r²SCAN + SOC run on Cs2Al2O(AsO4)2 (P-1), electrons finished: maximum PF/τ at 300 K = 2.9 ×10¹⁰ W/(m K² s), maximum PF/τ at 600 K = 7.9 ×10¹⁰ W/(m K² s), maximum PF/τ at 900 K = 14 ×10¹⁰ W/(m K² s)
hybrid DFT (HSE06) run on NH4NO3 (P-421m) finished: theoretical E_g^dir = 5.62 eV, bandgap calculated with spin–orbit coupling (SOC) = 5.19 eV
r²SCAN + SOC run on Zr2Mo3Co (P63/mmc) finished: MAE per unit volume = 0.18 MJ/m³, anisotropy energy E_ani = 0.12 meV per magnetic atom
r²SCAN+DMFT at 600 K with J = 1.08 eV and a fixed double counting run on Cr₂Ga₂C (P6₃/mmc), j: 1.08, double counting: fixed, bands: r2scan, kelvin: 600 finished: percentage of magnetic-ion-derived states at the poorer edge of the DMFT gap E_g, reported as 0 if E_g is zero or set by a wide band = 0.00 %